compound	space group	case	functional	remark	result
Ga₂Co₂La₇	Cmmm	-	r²SCAN	-	unscreened Drude plasma energy 2.75 eV; minimum principal-axis bare plasma energy ħω_p,min 2.48 eV; lowest plasmon frequency 10.78 eV; −ε_1/ε_2 at 633 nm 0.08; absorptance averaged over the solar spectrum in the opaque limit 41 %; T_vis of a 10 nm film 22 %
K2NiF4-type MgRb₂F₄	-	+1% uniaxial strain parallel to [100]	r²SCAN	-	frequency of the lowest Γ-point optical mode (negative values denote imaginary frequencies) 82.58 cm^-1
Zn₆Cu₃Mn	P2₁/m	-	r²SCAN	-	magnetic moment 0.0 μB/atom
PdCsS	C2/m	-	r2SCAN+rVV10	-	energy width ΔE of the hyperbolic window 1.80 eV; average imaginary part of the interband relative permittivity (800–2500 nm) 0.64
Ga₂PdHf₆	P-62m	-	r2SCAN+SOC	doubtful: it includes the strain energy of another functional's geometry	E_f -0.4 eV per atom
ordered LaCuAl₀.₅In₀.₅Ga₂	Pmm2	lattice parameters set to La₂Au₂AlInGa₄ values	MACE-MPA-0 (machine-learned potential)	-	G_H 34.35 GPa; polycrystalline Young's modulus (Hill) 84.08 GPa; Voigt-Reuss-Hill Poisson ratio ν_VRH 0.224; polycrystalline longitudinal elastic wave velocity v_l 3.924 km/s; aggregate shear-wave velocity V_S 2.341 km/s; Debye temperature from elastic wave velocities 275.8 K
Mg6Rh2Pt	P-3m1	-	HSE06	doubtful: it includes the strain energy of another functional's geometry	E_f -0.6 eV per atom
HgBeTe2	I-42d	interstitial Hg, in the growth that favours it most	r2SCAN+rVV10 with HSE06 band edges	further charges may be stable	formation energy with the Fermi level at midgap 2.72 eV
GePtS₂Te₂	P-3m1	-	vdW-DF-C09	-	D(E) averaged from about 0.2 eV below to about 0.2 eV above E_F 0.597 states/eV per atom
PdBa₄I₄	C2/m	-	r2SCAN+rVV10	-	E_f -1.5 eV per atom
Pd₂SrGe	P6₃/mmc	-	r²SCAN	-	R at λ = 450 nm 42 %; R at λ = 550 nm 47 %; R at λ = 633 nm 60 %; R at λ = 650 nm 66 %
NiAsF	P2₁	-	r2SCAN and PBEsol+U	signs depend on the cell's orientation	piezoelectric strain tensor component d14 0.2 pC/N; piezoelectric strain tensor component d16 -0.4 pC/N; piezoelectric strain tensor component d21 4.2 pC/N; piezoelectric strain tensor component d22 -5.1 pC/N; piezoelectric strain tensor component d23 1.0 pC/N; piezoelectric strain tensor component d25 -4.4 pC/N
RbKZrF6	P-31c	-	r²SCAN	-	c-axis hole effective mass 38 m_0
Sn₂Ti₂ZnO₇	C2/c	-	r2SCAN+rVV10	-	in-plane conduction-band effective mass 1.0 m_0; electron DOS mass m_de 1.0 m_0; effective density of states for electrons at T = 300 K 2.5e+19 cm⁻³; ΔE to next CB 0.30 eV; valence-band hole effective mass 1.6 m_0; in-plane hole effective mass 1.4 m_0
YRbTe₂	P-3m1	-	MACE-MPA-0 (machine-learned potential)	-	frequency of the lowest Γ-point optical mode (negative values denote imaginary frequencies) 48.40 cm^-1
vacancy-ordered double perovskite SnCs₂Br₆	-	-	r²SCAN	-	frequency of the lowest Γ-point optical mode (negative values denote imaginary frequencies) 32.63 cm^-1; lattice thermal conductivity at 300 K, averaged over x, y and z 0.326 W/m-K; Tr(κ_L)/3 at 300 K with zero isotopic mass variance 0.328 W/m-K
SiAsTe3	R-3	at 300 K	r2SCAN+rVV10	-	median mean free path of heat-carrying phonons 44 nm; median group velocity of heat-carrying phonons 1.9 km/s; κ-weighted median phonon relaxation time 20 ps
Ag₃MgSc₂	P4/mmm	-	r²SCAN	-	average imaginary part of the interband relative permittivity (800–2500 nm) 25
ZrPd4Zn2In	P4/mmm	-	r²SCAN	-	Fermi-level density of states 0.42 per eV per atom
amorphous HfSiO4	-	Re on Hf's site, mean over sites	r²SCAN	the same calculation in HSE06 failed its lab check; a learned potential made the glass	transition level ε(3+/2+) measured from the VBM 0.57 eV; transition level ε(2+/+) measured from the VBM 1.54 eV; transition level ε(+/0) measured from the VBM 2.12 eV; transition level ε(0/−) measured from the VBM 3.25 eV; transition level ε(2+/0) measured from the VBM 1.83 eV
GaHgSBr	P3m1	-	r2SCAN+rVV10 shifted to the HSE06 gap	-	refractive index for 589 nm light polarised normal to the c axis 2.89; n (E ∥ c, λ = 589 nm) 2.75
InCu₄	I4/m	-	r²SCAN	-	stiffness coefficient c11 164 GPa; stiffness coefficient c12 100 GPa; stiffness coefficient c13 132 GPa; stiffness coefficient c33 137 GPa; stiffness coefficient c44 70.4 GPa; stiffness coefficient c66 32.3 GPa
ZnCr₄V₅	P4/mmm	-	r²SCAN	-	electric field gradient (EFG) V_zz at zinc nuclei -1.82 ×10²¹ V/m²; η_Q(Zn) 0.00; magnitude of C_Q(Zn) 5.37 MHz; highest zero-field quadrupole resonance frequency of the Zn nuclei 1.61 MHz
Hf4MoIr3	I4/mmm	-	r²SCAN	-	shortest Hf–Ir distance 2.82 Å; shortest Hf–Mo distance 2.83 Å